Calculated properties

At the PBEsol+DMFT level, A15 V3Sn [Pm-3n] shows a Sommerfeld parameter γ of 20.932 mJ/(mol K²).